First-principles data

crystal; symmetry; case; method; remark; result
Cu-Zn-Al compound Cu₅Zn₃Al₃; P3m1, No. 156; -; r²SCAN; -; formation energy -0.2 eV/atom
MgSO4·H2O; C2/c; electrons; HSE06 + SOC; -; "Seebeck coefficient at 900 K (doping 1e+18 per cm³) -548 μV/K; Seebeck coefficient at 900 K (doping 1e+19 per cm³) -352 μV/K; Seebeck coefficient at 900 K (doping 1e+20 per cm³) -167 μV/K"
ScTi3Mn8; Cm; -; r²SCAN; -; net magnetic moment 0.0 μB/atom
vanadium chromium boride (VCrB₂); Amm2, No. 38; at p = 2.5 GPa; PBEsol; without LO-TO splitting; highest zone-center phonon frequency 827 cm-1
NbIrNiZn; I-4m2; Cu substituting for Ni, 1 in 8; HSE06; doubtful: the average over energy may be far from the value at the Fermi level itself, and can even change the other way; density of states within about 0.4 eV of the Fermi level 0.253 states/eV per atom
Mg₂Sn₂As₃P; C2, No. 5; -; HSE06 + SOC; -; undoped conductivity over relaxation time (900 K) 0.00046 ×10¹⁸ per Ω m s
ZrNi2Al5; I4/mmm; (100) surface, 8.0 Å film; HSE06; -; work function 4.4 eV
yttrium nickel indium silicide (Y₄Ni₂InSi₄); C2/m, No. 12; -; r²SCAN; -; calculated band gap 0.0 eV
Zr-Ru-Al compound Zr₃Ru₄Al; Pmmm, No. 47; -; r²SCAN; -; mean interband ε2 from 800 to 2500 nm 21
calcium palladium antimonide (Ca₂Pd₃Sb); R-3m, No. 166; -; r²SCAN; -; states at Fermi level with spin-orbit coupling 0.41 per eV per atom
potassium magnesium telluride (K₂MgTe₂); Ibam, No. 72; -; HSE06; -; calculated least direct gap 3.41 eV
Ruddlesden-Popper Rb₃Cd₂Cl₇; -; electron transport; r²SCAN + SOC; -; "Seebeck coefficient at 300 K (doping 1e+18 per cm³) -419 μV/K; Seebeck coefficient at 300 K (doping 1e+19 per cm³) -229 μV/K; Seebeck coefficient at 300 K (doping 1e+20 per cm³) -74 μV/K"
Ba-Pt-Cu compound BaPt₃Cu₂; P6/mmm, No. 191; -; HSE06; -; calculated band gap 0.0 eV
K6U2Mo4O21; P-1; -; r²SCAN; -; "electrons per atom (filled shells, K 3p) 6.0; band centre from the valence band top (filled shells, K 3p) -11.22 eV; electrons per atom (filled shells, U 6d) 1.7; band centre from the valence band top (filled shells, U 6d) -3.25 eV; electrons per atom (filled shells, U 5f) 2.5; band centre from the valence band top (filled shells, U 5f) -1.72 eV"
AsSBr; P2₁/c, No. 14; at a temperature of 300 K; r²SCAN+rVV10; -; "lattice thermal conductivity within one 100 nm grain (a) 0.49 W/(m K); lattice thermal conductivity within one 100 nm grain (b) 1.3 W/(m K); lattice thermal conductivity within one 100 nm grain (c) 0.82 W/(m K)"
La-Mg-Pt compound LaMgPt; Pnma, No. 62; -; r²SCAN; -; states at the Fermi level 0.64 per eV per atom
MnSi2; P6422; -; HSE06; doubtful: the run may have ended in a false, metastable or unconverged electronic or spin state; formation energy 0.2 eV/atom
Y-Cu-Sn compound Y₂Cu₂Sn₃; Cmcm, No. 63; -; r²SCAN; -; resistivity times mean free path along worst axis 69.8 ×10⁻¹⁶ Ω m²
rubidium europium fluoride (RbEu₃F₁₀); Fm-3m, No. 225; -; r²SCAN and HSE06; -; "electronic permittivity 2.38; ionic permittivity 7.08; refractive index 1.54; birefringence 0.000; reflectance below the gap 0.046; electronic polarisability 15.6 Å³ per formula unit"
Ga₂Se₃ (digallium triselenide); I4₁md, No. 109; at a temperature of 600 K; r²SCAN+rVV10; -; "frequency below which heat is carried (50%) 26 cm-1; frequency below which heat is carried (90%) 132 cm-1"
ZrSn₂S₃Se₃; P3m1, No. 156; -; HSE06+D3(BJ); -; lowest optical phonon at the zone centre (negative if imaginary) 24.66 cm⁻¹
Zr2TeS3; C2/m; -; r²SCAN + SOC; The undoped crystal's own electrons and holes change the coefficient by 10 μV/K or more up to 10¹⁹ per cm³ at 300 K, up to 10²⁰ at 600 K and up to 10²⁰ at 900 K, and the second set's often at heavier doping and lower temperature too. Those values hang on the gap, and on giving electrons and holes the same relaxation time. r2SCAN usually makes a gap too narrow. HSE06 gives these bands a gap of 0.39 eV; "undoped Seebeck coefficient (best conducting, 300 K) 231 μV/K; undoped Seebeck coefficient (best conducting, 600 K) 148 μV/K; undoped Seebeck coefficient (best conducting, 900 K) 109 μV/K; undoped Seebeck coefficient (second, 600 K) -21 μV/K; undoped Seebeck coefficient (second, 900 K) -40 μV/K"
BaMnF₄ (barium manganese fluoride); I4/mcm, No. 140; -; r²SCAN+U; -; "mean Bader charge (Ba) 1.73 e; mean Bader charge (Mn) 1.64 e; mean Bader charge (F) -0.84 e"
BaV₂O₅(SeO₃); Pnma, No. 62; -; r²SCAN; -; "nearest neighbours (V–O) 1.59 Å; nearest neighbours (Se–O) 1.65 Å; nearest neighbours (Ba–O) 2.69 Å"
amorphous Sb₂₇Se₆₅Sn₈; -; -; r²SCAN+rVV10; "a learned potential made the glass; its conductivities tend to be high"; "Cahill-Pohl minimum thermal conductivity at 300 K 0.27 W/(m K); Cahill-Pohl minimum thermal conductivity at high temperature 0.27 W/(m K); longitudinal speed of sound 2.29 km/s; transverse speed of sound 1.21 km/s"
V₄InC₂Sb; P-6m2, No. 187; -; SevenNet-0 (machine-learned potential); without LO-TO splitting; highest zone-center phonon frequency 543 cm-1
Sr₃SbBO₃; P6₃/mmc, No. 194; Te_Sb center, in the growth environment that most promotes this defect; r²SCAN with HSE06 band edges; -; "formation energy with Fermi level at valence band top (charge +1) -1.53 eV; formation energy with Fermi level at valence band top (charge 0) 1.12 eV; formation energy with Fermi level at valence band top (charge -1) 4.09 eV"
YFe2B2; I4/mmm; -; r²SCAN; metallic, and in good metals electrons carry most of the heat; "bulk over shear modulus 1.63; longitudinal sound speed 6.45 km/s; transverse sound speed 3.75 km/s; mean sound speed 4.16 km/s; Debye temperature 542 K; minimum lattice thermal conductivity 1.5 W/(m K)"
Be8PbSn7As12P4; P1; -; r²SCANh; -; "calculated band gap with spin-orbit coupling 0.92 eV; density 5.12 g/cm³; energy above competing phases 24 meV/atom"
BaSbSe₃; P2₁/c, No. 14; -; r²SCAN+rVV10; -; calculated band gap with spin-orbit coupling 0.00 eV
V-Ru compound V₂Ru; C2/m, No. 12; -; r²SCAN; -; mean interband ε2 from 800 to 2500 nm 49
In2Se3-oct on MoO3; -; -; r²SCAN+rVV10 with HSE06 band edges; unreliable, as it has next to no gap; electron barrier from the lower sheet into the upper 1.01 eV